First-principles data

compound & symmetry & functional & remark & total spin moment [μB per formula unit] \\
\hline
TlNbSe3 & Cmc21 & r2SCAN & - & 0.00 \\
ScAlHf2N2 & P63/mmc & r2SCAN & - & 0.00 \\
Cd2AuGaSe2S2 & Cm & r2SCAN+rVV10 & - & 0.00 \\
CoAsS & P213 & r2SCAN & - & 0.00 \\
Mn2Fe4GeSi & R-3m & r2SCAN & - & 0.00 \\
AgSc7B24O48 & P1 & r2SCAN & the magnetic order is undecided & 2.00 \\
Cs2AgCuTe4 & I-4m2 & r2SCAN & - & 0.00 \\
MgTaC2O5 & C2/m & r2SCAN+rVV10 & - & 0.00 \\
BaIrSbF & P4/nmm & r2SCAN & - & 0.00 \\
CaMnO3 & Pm-3m & LDA+U & - & 0.00 \\
In2AlAsP2 & I-4m2 & r2SCAN+rVV10 & - & 0.00 \\
Cr3Ir & Pm-3n & HSE06+D3 & in its own antiferromagnetic order & 0.00 \\
CsRb5Mg5Br2Cl14 & I4mm & r2SCAN+rVV10 & - & 0.00 \\
Cs2CrF5 & P4/mmm & r2SCAN+U & - & 0.00 \\
EuAg2GeSi & I4mm & PBEsol+SOC & another spin order may be lower & 6.70 \\
Pd5GaAs & P4/mmm & r2SCAN & - & 0.00 \\
NaSrBi & P-62m & r2SCAN+rVV10 & - & 0.00 \\
BaRh3PbP2 & R-3m & r2SCAN & - & 0.00 \\
YPtGe & Pnma & r2SCAN & - & 0.00 \\
LaBeAs2 & P4/nmm & r2SCAN & - & 0.00 \\
ThIrAl & P-62m & r2SCAN & - & 0.00 \\
CdZn2O3 & Cc & B3LYP & - & 0.00 \\
L12-ordered Fe3Pt & - & LDA & - & 7.47 \\
Li3Cr2MoO6 & C2/m & r2SCAN+rVV10 & the magnetic order is undecided & 0.00 \\
PbEuTi2O6 & Cmmm & r2SCAN & - & 0.00 \\
Ti11O18 & P1 & r2SCAN & the magnetic order is undecided & 0.33 \\
KCuZrTe3 & Cmcm & r2SCAN+rVV10 & - & 0.00 \\
Ta4AlC3 & P63/mmc & PBEsol & - & 0.00 \\
LaFeO3 & R-3c & PBEsol & other calculations of this phase find no net moment & 2.93 \\
Ge2Te3 & C2/c & rev-vdW-DF2 & - & 0.00 \\
TlCdVO4 & P63 & r2SCAN & - & 0.00 \\
MnRu2Li & R-3m & PBEsol & - & 0.00 \\